{"compound": "GaRuGe", "space_group": "F-43m, no. 216", "method": "PET-OMat-S (machine-learned potential)", "unit cell volume [Å³]": 206.7, "number of formula units Z": 4}
{"compound": "Li3Au", "space_group": "Fm-3m", "method": "revPBE", "conventional cell volume [Å³]": 253.3, "number of formula units Z": 4}